{"formula": "Sc₃PdCu₈", "sg": "P3m1, trigonal", "xc": "DFT (r2SCAN)", "cell volume V [Å³]": 169.2, "number of formula units Z": 1}
{"formula": "Ca₂V(HPO₄)₂(PO₄)·H₂O", "sg": "C2/c, monoclinic", "xc": "r2SCAN+U", "cell volume V (Z = 4) [Å³]": 974.3}
{"formula": "Ti₂Nb₂N₃", "sg": "I4/mmm, tetragonal", "xc": "hybrid DFT (HSE06)", "cell volume [Å³]": 156.1, "number of atoms in the cell": 14}
{"formula": "In₄GaBP₆", "sg": "Cm, monoclinic", "xc": "DFT-LDA", "cell volume (24 atoms) [Å³]": 513.8}
{"formula": "pyrochlore La2Hf2O7", "sg": "Fd-3m", "xc": "HSEsol", "unit cell volume (Z = 8) [Å³]": 1219}
{"formula": "Ag3Zn5", "sg": "Cmmm", "xc": "DFT (r2SCAN)", "unit cell volume (16 atoms) [Å³]": 243.0}
{"formula": "Ag₈In₂Al", "sg": "C2/m, monoclinic", "xc": "DFT (r2SCAN)", "volume of the unit cell [Å³]": 406.3, "number of atoms in the cell": 22}
{"formula": "Ti₂W₅", "sg": "R3̄m, rhombohedral", "xc": "r2SCAN+SOC", "volume of the unit cell (hexagonal axes) [Å³]": 332.7, "number of formula units Z": 3, "volume per atom [Å³]": 15.84}
{"formula": "NbIrCuAl₅", "sg": "P3m1, trigonal", "xc": "DFT (PBEsol)", "unit-cell volume (Z = 1) [Å³]": 123.9}
{"formula": "Gd₃Ni₇B₂", "sg": "P6₃/mmc, hexagonal", "xc": "DFT (r2SCAN)", "cell volume V [Å³]": 318.0, "number of atoms in the cell": 24}
{"formula": "YPb₃", "sg": "Pm3̄m, cubic", "xc": "DFT (r2SCAN)", "volume of the unit cell [Å³]": 115.0, "number of formula units Z": 1}
{"formula": "BiSbTe₂O₇", "sg": "C2/m, monoclinic", "xc": "DFT (r2SCAN)", "volume of the conventional unit cell [Å³]": 733.2, "number of formula units Z": 4}
{"formula": "NaCaSbO₄", "sg": "Pnma, orthorhombic", "xc": "DFT (r2SCAN)", "unit-cell volume [Å³]": 353.1, "number of atoms in the cell": 28}
{"formula": "TiMo₂SiC₄", "sg": "P3m1, trigonal", "xc": "hybrid DFT (HSE06)", "unit cell volume (8 atoms) [Å³]": 96.63}
{"formula": "corundum-type Ti2O3", "sg": "R-3c", "xc": "GFN1-xTB (tight binding)", "unit-cell volume (hexagonal axes) [Å³]": 284.2, "number of atoms in the cell": 30, "volume per atom [Å³]": 9.473}
{"formula": "BaCoNiP₂", "sg": "I4̄m2, tetragonal", "xc": "hybrid DFT (HSE06)", "volume of the unit cell [Å³]": 180.9, "number of atoms in the cell": 10}
{"formula": "Ag6Al5", "sg": "Cm", "xc": "DFT (r2SCAN)", "unit cell volume [Å³]": 362.6, "number of atoms in the cell": 22}
{"formula": "LaNbO4", "sg": "P21/c", "xc": "DFT (r2SCAN)", "unit-cell volume (Z = 4) [Å³]": 343.0}
{"formula": "CuInW2O8", "sg": "P2", "xc": "DFT (PBEsol)", "conventional cell volume [Å³]": 137.9, "number of formula units Z": 1, "volume per atom [Å³]": 11.49}
{"formula": "Sr₂NiAuAl₄", "sg": "Pm, monoclinic", "xc": "MACE-MPA-0 (machine-learned potential)", "unit cell volume (Z = 1) [Å³]": 176.1}
{"formula": "L21 Ni₂ZrAl", "xc": "DFT (PBE)", "cell volume V [Å³]": 230.2, "number of atoms in the cell": 16}
{"formula": "LaSeCl", "sg": "Pnma, orthorhombic", "xc": "r2SCAN+rVV10", "unit cell volume [Å³]": 326.3, "number of formula units Z": 4}
{"formula": "CdZnSiO₄", "sg": "Imma, orthorhombic", "xc": "PBE+D3", "cell volume (28 atoms) [Å³]": 308.2, "volume per atom [Å³]": 11.01}
{"formula": "aluminium diboride (AlB₂)", "sg": "P6/mmm, hexagonal", "xc": "r2SCAN+D3(BJ)-ATM", "cell volume (Z = 1) [Å³]": 25.12, "volume per atom [Å³]": 8.372}
{"formula": "V₃MoO₆", "sg": "R3, rhombohedral", "xc": "DFT (r2SCAN)", "remark": "doubtful", "conventional cell volume (hexagonal axes, 30 atoms) [Å³]": 308.0}
{"formula": "Ca₂TlGa", "sg": "Fm3̄m, cubic", "xc": "DFT (PBE)", "cell volume (16 atoms) [Å³]": 437.1}
{"formula": "Ni₂In₃", "sg": "P3̄m1, trigonal", "xc": "DFT (PBEsol)", "unit cell volume [Å³]": 86.60, "number of formula units Z": 1}
{"formula": "CuSF", "sg": "C2/m, monoclinic", "xc": "r2SCAN+D3(BJ)-ATM", "conventional cell volume [Å³]": 173.6, "number of formula units Z": 4}
{"formula": "YHf3", "sg": "Imm2", "xc": "DFT (PBEsol)", "cell volume (8 atoms) [Å³]": 185.5, "volume per atom [Å³]": 23.19}
{"formula": "La₃RhAu₅", "sg": "P6̄2m, hexagonal", "xc": "DFT (r2SCAN)", "unit cell volume [Å³]": 216.3, "number of formula units Z": 1}
{"formula": "Ba₂LaRuO₆", "sg": "R3̄, rhombohedral", "xc": "hybrid DFT (HSE06)", "conventional cell volume (hexagonal axes, Z = 3) [Å³]": 465.6}
{"formula": "CdHg₄Se₅", "sg": "I4̄, tetragonal", "xc": "MACE-MPA-0 (machine-learned potential)", "cell volume V (20 atoms) [Å³]": 619.0}